DFT results

Nb2CSe2 (P-3m1) by r²SCAN+rVV10 → dNN(Nb–C) 2.24 Å, dNN(Nb–Se) 2.62 Å
CaAlGa₃O₇ (No. 1), under uniaxial strain of -1% in the [010] direction by r2SCAN → lowest optical phonon frequency at Γ (imaginary shown as negative) 88.22 cm⁻¹
YMgIn (P-62m), (10-10) surface, ending in YMgIn over Mg by r2SCAN → E_vac − EF 3.59 eV
Cmcm Nb2B3(010) on P42/mnm MgF2(110) by r²SCAN+rVV10 with HSE06 band edges (remark: this method failed a lab check: a barrier's change between two metals on one substrate) → electron injection barrier 2.53 eV, hole injection barrier 7.10 eV
C4H6EuN3O7 (P3221) by r²SCAN+rVV10 → energy above the convex hull 148 meV/atom, cohesive energy 4.92 eV/atom, volumetric mass density 2.80 g/cm3
MgGeAs₂(001) (I4̄2d)/CdSnAs₂(100) (I4̄2d) heterojunction by r²SCAN+rVV10 with dielectric-dependent hybrid r²SCAN band edges (remark: not checked against measurements) → valence band step from the substrate to the film -0.36 eV, conduction band step from the substrate to the film 1.14 eV
alpha-MnMoO4 (C2/m) by r²SCAN+U → average atomic basin volume of manganese from Bader analysis 10.0 Å³, average atomic basin volume of molybdenum from Bader analysis 11.0 Å³, average atomic basin volume of oxygen from Bader analysis 16.2 Å³
ZnInAlTe4 (I-4), at 300 K by r²SCAN+rVV10 → lattice heat conductivity 4.7 W/m·K, isotopically pure lattice thermal conductivity 4.7 W/m·K, κL at 100 nm grain size 2.4 W/m·K, lattice contribution to the thermal diffusivity 3.8 mm²/s, constant-volume heat capacity 1.23 MJ/(m³ K), anharmonic phonon linewidth as a percentage of phonon frequency (weighted by heat capacity) 0.97